DFT results

Task: estimate the DFT-r2SCAN result for Sr₅Au₂Bi (space group No. 140).
Answer: volume dependence of the magnetic moment, ∂ln m/∂ln V -0.28 and bulk modulus 29.9 GPa